First-principles data

PET-OMAD-S (machine-learned potential) gives Hf2SrBaO6 in P4/mmm a unit cell volume of 140.3 Å³ and a number of formula units Z of 1.
PBE gives InNi2Pr2 in P4/mbm a conventional cell volume (10 atoms) of 221.4 Å³.
r2SCAN gives GaAlZn3CdNa2S8 in P1 a unit-cell volume of 352.0 Å³ and a number of atoms in the cell of 16.
r2SCAN+D3(BJ) gives TlCl3 in C2/m a volume of the unit cell of 446.0 Å³, a number of atoms in the cell of 16 and a volume per atom of 27.87 Å³.
r2SCAN+rVV10 gives Ir3SnO8 in Immm a cell volume of 262.3 Å³, a number of atoms in the cell of 24 and a volume per atom of 10.93 Å³.
PBEsol gives ZnCdMgSe3 in P6_3mc a cell volume (Z = 2) of 305.6 Å³.
PBEsol predicts that Sn2Si in I4_1/amd has a conventional cell volume of 274.9 Å³ and a number of formula units Z of 4.
r2SCAN+U gives VGaFe2O6 in R3 a volume of the conventional unit cell (hexagonal axes, 30 atoms) of 301.2 Å³.
r2SCAN predicts that RhIr2Fe in I-4m2 has a unit cell volume of 109.3 Å³ and a number of atoms in the cell of 8.
r2SCAN+rVV10 predicts that WBi2O6 in Aea2 has a unit cell volume of 490.3 Å³ and a number of formula units Z of 4.
r2SCAN+rVV10 predicts that PtSe2 in P63mc has a cell volume (6 atoms) of 131.8 Å³.
HSE06 predicts that AuPd2RhMg4 in R-3m has a cell volume V (hexagonal axes, Z = 3) of 381.5 Å³ and a volume per atom of 15.89 Å³.
r2SCAN+rVV10 gives KNpH2Br8 in P-1 a unit cell volume (12 atoms) of 377.6 Å³.
r2SCAN predicts that Mg3NiTi4N8 in P-4m2 has a cell volume (Z = 1) of 152.6 Å³ and a volume per atom of 9.540 Å³.
r2SCAN predicts that ScLiS2 in P2/m has a cell volume V (Z = 5) of 357.0 Å³ and a volume per atom of 17.85 Å³.
HSE06 gives ScAg5As in P4/mmm a unit cell volume (Z = 1) of 137.6 Å³.
PBEsol gives Al2ScYN4 in C2/m a volume of the unit cell of 169.0 Å³ and a number of formula units Z of 2.
CHGNet 0.3.0 (machine-learned potential) predicts that AuCs in Fm-3m has a volume of the conventional unit cell (Z = 4) of 389.6 Å³ and a volume per atom of 48.70 Å³.
PET-MAD-S 1.6 (machine-learned potential) predicts that Ga2S2Te in I4/mmm has a volume of the conventional unit cell of 200.7 Å³ and a number of formula units Z of 2.
HSE06 predicts that MoB3 in R-3m has a cell volume V (hexagonal axes, Z = 6) of 216.3 Å³.
PBE+D3(BJ) gives Sn4S5Se3 in P3m1 a volume of the unit cell of 271.9 Å³ and a number of atoms in the cell of 12.
r2SCAN+SOC gives InGaAsBi in R3m a unit cell volume (hexagonal axes) of 363.4 Å³ and a number of atoms in the cell of 12.
r2SCAN+rVV10 predicts that HgNa4I4 in I4/m has a volume of the unit cell (Z = 2) of 646.9 Å³ and a volume per atom of 35.94 Å³.
rMS-RPBEl predicts that AgAu2Sb in P4/mmm has a unit-cell volume (Z = 1) of 85.88 Å³ and a volume per atom of 21.47 Å³.